According to r2SCAN+U, WMg$_2$O$_6$ (space group C2/c) has a conventional cell volume of 412.9 Å³, a number of atoms in the cell of 36 and a volume per atom of 11.47 Å³.